DFT-PBEsol run on K2SrSnBr6 (R3), Ga substituting for Sn, 1 in 4 (remark: doubtful: the moment doesn't fit the electron count, so bands are partly filled on this k-mesh) finished: net μ_spin per cell = 0.750 μ_B, maximum spin magnetic moment on a single atom = 0.263 μ_B
PBEsol+SOC run on potassium hexafluoropalladate(IV) (K2PdF6) (P-3m1), neutral F vacancy, periodic cell with 27 atoms finished: net μ_spin per cell = 0.991 μ_B, maximum spin magnetic moment on a single atom = 0.584 μ_B, maximum absolute site-resolved orbital moment m_orb = 0.115 μ_B
DFT-PBEsol run on Li2CdSiO4 (Pmn21), B on the Si site, substitution level 1/4 finished: net μ_spin per cell = 1 μ_B, maximum spin magnetic moment on a single atom = 0.224 μ_B
DFT-PBEsol run on Sr3HfGe2O9 (P-3m1), Bi substituting for Ge, 1 in 6 finished: net μ_spin per cell = 0.926 μ_B, maximum spin magnetic moment on a single atom = 0.140 μ_B
DFT-PBEsol run on Cs2CO3 (P21/c), P substituting for O (site 1 of 3), 1 in 12 finished: net μ_spin per cell = 1 μ_B, maximum spin magnetic moment on a single atom = 0.239 μ_B
vdW-DF-cx run on huanzalaite (magnesium tungstate), Sb on the W site, substitution level 1/4 finished: net μ_spin per cell = 1 μ_B, maximum spin magnetic moment on a single atom = 0.284 μ_B
r2SCAN+D3(BJ)-ATM run on WAlO4 (C2/m), Re substituting for Al, 1 in 8 (remark: doubtful) finished: net μ_spin per cell = 2.08 μ_B
HSEsol run on vanadium ditelluride (VTe2) (P-3m1), Ti on the vanadium site, substitution level 1/9 finished: net μ_spin per cell = 11.19 μ_B, maximum spin magnetic moment on a single atom = 1.899 μ_B
r2SCAN+rVV10 run on AA-stacked graphite (carbon), B substitutional, substitution level 1/36 (remark: doubtful) finished: net μ_spin per cell = 0.188 μ_B, maximum spin magnetic moment on a single atom = 0.015 μ_B
DFT (r2SCAN) run on potassium sodium indium bromide (K2NaInBr4) (P2/m), neutral Na vacancy, periodic cell with 32 atoms finished: net μ_spin per cell = 1 μ_B, maximum spin magnetic moment on a single atom = 0.095 μ_B
DFT-PBEsol run on MnBi2GeS6 (R3), Mg on the Bi site (site 1 of 2), substitution level 1/6 (remark: not the ground state; doubtful: the moment doesn't fit the electron count, so bands are partly filled on this k-mesh) finished: net μ_spin per cell = 8.875 μ_B, maximum spin magnetic moment on a single atom = 2.765 μ_B
optB88-vdW run on tetragonal scheelite bismuth vanadate, W on the vanadium site, substitution level 1/4 finished: net μ_spin per cell = 1 μ_B, maximum spin magnetic moment on a single atom = 0.345 μ_B
r2SCAN+D3(BJ)-ATM run on magnesium hafnate (MgHfO3) (R-3), neutral Mg-on-Hf antisite defect, periodic cell with 70 atoms finished: net μ_spin per cell = 2 μ_B, maximum spin magnetic moment on a single atom = 0.384 μ_B
r2SCAN+rVV10 run on BaLaNiBiO6 (Cm), Ge on the Bi site, substitution level 1/4 finished: net μ_spin per cell = 7 μ_B, maximum spin magnetic moment on a single atom = 1.552 μ_B
r2SCAN+D3(BJ) run on ordered InTe0.5Se0.375S0.125 (P3m1), Sb on the Te site (site 1 of 4), substitution level 1/12 (remark: doubtful) finished: net μ_spin per cell = 0.333 μ_B, maximum spin magnetic moment on a single atom = 0.047 μ_B
DFT-PBEsol run on ScZn2BiO6 (R3), Au substituting for Zn (site 2 of 2), 1 in 8 finished: net μ_spin per cell = 1.074 μ_B, maximum spin magnetic moment on a single atom = 0.479 μ_B
DFT (r2SCAN) run on gold gallium selenide (AuGaSe2) (P42/m), I on the Se site, substitution level 1/16 finished: net μ_spin per cell = 1 μ_B, maximum spin magnetic moment on a single atom = 0.142 μ_B
DFT-PBEsol run on Mn5Al8 (R3m), Ni substituting for Mn (next to 8 Al and 4 Mn), 1 in 10 (remark: doubtful) finished: net μ_spin per cell = 0.000 μ_B, maximum spin magnetic moment on a single atom = 0.000 μ_B
DFT-PBEsol run on wolframite-type scandium tantalate (P2/c), Ce on the Sc site, substitution level 1/4 finished: net μ_spin per cell = 1 μ_B, maximum spin magnetic moment on a single atom = 0.799 μ_B
DFT (r2SCAN) run on ordered CuGa0.75Al0.25O2 (P2/m), neutral Ga vacancy (site 1 of 3), periodic cell with 32 atoms finished: net μ_spin per cell = 3 μ_B, maximum spin magnetic moment on a single atom = 0.231 μ_B
DFT (r2SCAN) run on 3R delafossite YCuO2, Si on the O site, substitution level 1/14 finished: net μ_spin per cell = 2 μ_B, maximum spin magnetic moment on a single atom = 0.364 μ_B
DFT (r2SCAN) run on B20 cobalt monosilicide, Ti on the Co site, substitution level 1/16 (remark: doubtful: the moment doesn't fit the electron count, so bands are partly filled on this k-mesh) finished: net μ_spin per cell = 3.445 μ_B, maximum spin magnetic moment on a single atom = 0.723 μ_B
DFT-PBEsol run on ordered Sn0.5Ge1.5SiN4 (C2/m), neutral Ge vacancy (6-fold site), periodic cell with 28 atoms (remark: doubtful: the moment doesn't fit the electron count, so bands are partly filled on this k-mesh) finished: net μ_spin per cell = 2.534 μ_B, maximum spin magnetic moment on a single atom = 0.365 μ_B
TASK run on francium manganese chloride (Fr2MnCl4) (I4/mmm), Te on the Cl site (next to 1 Mn), substitution level 1/16 finished: net μ_spin per cell = 1 μ_B, maximum spin magnetic moment on a single atom = 4.633 μ_B
DFT-PBEsol run on La2Se2HF (P-6m2), Ti on the La site (next to 3 H), substitution level 1/8 (remark: doubtful: the moment doesn't fit the electron count, so bands are partly filled on this k-mesh) finished: net μ_spin per cell = 0.749 μ_B, maximum spin magnetic moment on a single atom = 0.426 μ_B
DFT-PBEsol run on Co3C2Se2O10 (C2/m), neutral Co vacancy (site 2 of 2), periodic cell with 34 atoms (remark: doubtful: the moment doesn't fit the electron count, so bands are partly filled on this k-mesh) finished: net μ_spin per cell = 9.5 μ_B, maximum spin magnetic moment on a single atom = 2.532 μ_B
DFT (LDA) run on LiH2N, Ni on the Li site in a sheet, 25% Ni doping finished: net μ_spin per cell = 1 μ_B, maximum spin magnetic moment on a single atom = 0.884 μ_B
TM run on Zr2TiSiO8 (Cmm2), Nb on the Zr site (site 1 of 2), substitution level 1/8 finished: net μ_spin per cell = 0.999 μ_B, maximum spin magnetic moment on a single atom = 0.550 μ_B
DFT (r2SCAN) run on sodium calcium aluminum phosphide (Na3Ca3AlP4) (P63mc), neutral P self-interstitial, periodic cell with 44 atoms finished: net μ_spin per cell = 1 μ_B, maximum spin magnetic moment on a single atom = 0.258 μ_B
DFT (r2SCAN) run on monoclinic tungsten trioxide (P21/c), Zr on the W site (site 2 of 2), substitution level 1/8 finished: net μ_spin per cell = 2 μ_B, maximum spin magnetic moment on a single atom = 0.265 μ_B
DFT (r2SCAN) run on PNO (I212121), Si on the P site, substitution level 1/12 finished: net μ_spin per cell = 1 μ_B, maximum spin magnetic moment on a single atom = 0.274 μ_B
DFT (LDA) run on NaSO2Br (P21/m), neutral S-on-Br antisite, 30-atom cell finished: net μ_spin per cell = 1 μ_B, maximum spin magnetic moment on a single atom = 0.328 μ_B